Calculations on SrZnV(PO4)2 (P-1, #2) with hybrid DFT (HSE06) yield a theoretical bandgap energy of 3.31 eV.

With hybrid DFT (HSE06), we obtain for PbTiSe3 (Amm2, #38) (fixed PbHfSe3 cell) a theoretical bandgap energy of 0.65 eV.

With r2SCAN+rVV10, we obtain for SnBi2Te (P4/nmm, #129) a theoretical bandgap energy of 0.00 eV.

Calculations on Bi2O2Se (I4/mmm, #139) (-0.75% strain applied along the [100] axis) with r2SCAN0 yield a theoretical bandgap energy of 2.06 eV.

With DFT (r2SCAN), we obtain for Ag2SbO4 (P4122, #91) a theoretical bandgap energy of 0.22 eV.

With DFT (PBEsol), we obtain for the (110) surface of Sc5RuPd4 (P4/mmm, #123) (6.9 Å thick) a theoretical bandgap energy of 0.00 eV.

Calculations on CuGeF5 (Immm, #71) with hybrid DFT (HSE06) yield a theoretical bandgap energy of 1.54 eV.

Calculations on Na2SrSnI6 (R3, #146) with DFT (PBEsol) yield a theoretical bandgap energy of 2.93 eV.

With DFT (r2SCAN), we obtain for BaNiSi (Cmce, #64) a theoretical bandgap energy of 0.00 eV.

Calculations on the (11-20) surface of AgMnSe2 (R3m, #160) (7.3 Å thick) with DFT (PBEsol) (remark: not the ground state; doubtful: the gap is so narrow that the bands may be crossed or inverted) yield a theoretical bandgap energy of 0.02 eV.

Calculations on Ba5Cr3O13 (P21, #4) with hybrid DFT (HSE06) yield a theoretical bandgap energy of 1.68 eV.

With hybrid DFT (HSE06), we obtain for Cs2K2IrO6 (C2/m) a theoretical bandgap energy of 1.41 eV.

With hybrid DFT (HSE06), we obtain for ordered In0.75Al0.25P0.5Sb0.5 (Cmm2, #35) a theoretical bandgap energy of 0.70 eV.

With hybrid DFT (HSE06), we obtain for LiHC2O2 (P-1) a theoretical bandgap energy of 4.60 eV.

With hybrid DFT (HSE06), we obtain for BaBiAs (P21/m, #11) a theoretical bandgap energy of 0.00 eV.

Calculations on ordered Ba0.8Ca0.2Se (R-3m, #166) with hybrid DFT (HSE06) yield a theoretical bandgap energy of 2.66 eV.

With BEEF-vdW, we obtain for CaLa2Ga3 (P4/mmm, #123) (-2.4% strain applied along the [001] axis) a theoretical bandgap energy of 0.00 eV.

With hybrid DFT (HSE06), we obtain for C10H8BrN (P21/c) a theoretical bandgap energy of 3.03 eV.

Calculations on NaBiO3 (Pnma, #62) with G0W0 with spin-orbit coupling yield a theoretical bandgap energy of 1.57 eV. Experimentally, NaBiO3 (R-3) has a band gap of 2.6 eV.

Calculations on BaRh3Zn2 (P6/mmm, #191) with DFT (r2SCAN) yield a theoretical bandgap energy of 0.00 eV.

Calculations on TiAl (P-6m2, #187) with LAK yield a theoretical bandgap energy of 0.00 eV. Measurements on TiAl (phase not stated) find a band gap of 0 eV (metallic, no gap).

Calculations on Cr3GeN (Cmcm, #63) with DFT (r2SCAN) yield a theoretical bandgap energy of 0.00 eV.

Calculations on GeMgSe2 (Cmc21, #36) with HSE12s yield a theoretical bandgap energy of 0.54 eV.

With LMBJ, we obtain for TiAuGa (F-43m, #216) (fixed HfAuGa cell) a theoretical bandgap energy of 0.62 eV.

Calculations on In2AlBAs4 (Amm2, #38) with PBEsol+D3(BJ) yield a theoretical bandgap energy of 0.00 eV.

With DFT (r2SCAN), we obtain for Ca3N2 (C2/m, #12) a theoretical bandgap energy of 1.55 eV. Measurements on Ca3N2 (α, anti-bixbyite, Ia-3) find a band gap of 1.55 eV.

With BEEF-vdW, we obtain for a slab cut parallel to the (110) plane of NbNi2Sn (thickness ≈ 11 Å, Pb substituted for the outermost Sn) a theoretical bandgap energy of 0.00 eV.

Calculations on ZrCu2Ni2Ga (Imm2, #44) (biaxially strained by +1% in the (001) plane) with vdW-DF yield a theoretical bandgap energy of 0.00 eV.

Calculations on Ba2Sc2O5 (P4/mmm) (at 20 GPa) with DD-r2SCANH yield a theoretical bandgap energy of 3.73 eV.

Calculations on KSn2Se4 (Cm, #8) with hybrid DFT (HSE06) yield a theoretical bandgap energy of 2.04 eV.

Calculations on Mg4PdHg2 (R-3m, #166) with DFT (r2SCAN) yield a theoretical bandgap energy of 0.00 eV.

With r2SCAN+D3(BJ)+SOC, we obtain for Ga2Al2PAs3 (R3m) (on the lattice of In2Al2PAs3) a theoretical bandgap energy of 0.81 eV.